Simulation summary

TM gives cubic Mn₂OsSn intermetallic (F-43m) (remark: another spin order may be lower) a net magnetic moment of 7.09 μB per formula unit.
r2SCAN+U gives monoclinic cadmium nickel oxide (Cd₂Ni₃O₈) (C2/m) a net magnetic moment of 0.00 μB per formula unit.
AM05 gives Rb2CdNiF6 (Fm-3m) (remark: not the ground state) a net magnetic moment of 2.0 μB per formula unit.
r²SCAN predicts that Sr9Nb7O24 (R-3) (remark: the magnetic order is undecided) has a net magnetic moment of 0.47 μB per formula unit.
r2SCANh gives kesterite Ag₂ZnGeS₄ (I-4) a net magnetic moment of 0.00 μB per formula unit.
LDA gives tetragonal hafnium zirconium vanadium nitride (HfZr₂VN₄) (P4mm) (remark: another spin order may be lower) a net magnetic moment of 1.34 μB per formula unit.
rev-vdW-DF2 predicts that tetragonal ZnCl₂ (zinc dichloride) (P4₂/nmc) has a net magnetic moment of 0.00 μB per formula unit.
r2SCAN+U gives CoO (R-3m) (remark: the magnetic order is undecided) a net magnetic moment of 2.57 μB per formula unit.
r2SCAN+rVV10 predicts that RbAg2NbS4 (I222) has a net magnetic moment of 0.00 μB per formula unit.
HSE06 predicts that orthorhombic silver copper oxide (Ag₂CuO₂) (Immm) has a net magnetic moment of 0.00 μB per formula unit.
OFR2 predicts that CoNi8 (I4/mmm) has a net magnetic moment of 6.96 μB per formula unit.
GGA-PBEsol predicts that trigonal indium manganese vanadium fluoride (InMnVF₆) (P312) (remark: another spin order may be lower) has a net magnetic moment of 7.00 μB per formula unit.
r²SCAN gives YMnBi2 (P63/mmc) a net magnetic moment of 3.89 μB per formula unit.
r²SCAN gives LuCoO3 perovskite (Pnma) a net magnetic moment of 0.00 μB per formula unit.
r²SCAN predicts that half-Heusler lanthanum platinum bismuthide has a net magnetic moment of 0.00 μB per formula unit.
WC predicts that cubic Laves phase PuPt₂ has a net magnetic moment of 5.17 μB per formula unit.
r2SCAN+U predicts that monoclinic strontium vanadium oxide (SrV₄O₁₀) (C2/m) has a net magnetic moment of 0.00 μB per formula unit.
r²SCAN gives tetragonal vanadium germanide (V₅Ge) (P4₂/mmc) (remark: the magnetic order is undecided) a net magnetic moment of 0.28 μB per formula unit.
r2SCAN+rVV10 gives tetragonal Cd₃GeTe₄ (I-42m) a net magnetic moment of 0.00 μB per formula unit.
r²SCAN gives tetragonal Sc₂Ti₂CSb₂ (I4/mmm) a net magnetic moment of 0.00 μB per formula unit.
r²SCAN predicts that KRuIr3As4 (Pma2) has a net magnetic moment of 0.00 μB per formula unit.
r²SCAN gives orthorhombic PbFeCO₄ (Cmce) a net magnetic moment of 0.00 μB per formula unit.
r2SCANh predicts that triclinic strontium copper tin oxide (Sr₈CuSn₇O₂₄) (P-1) has a net magnetic moment of 0.00 μB per formula unit.
HSE06 gives AgNiI4 (C2) a net magnetic moment of 0.00 μB per formula unit.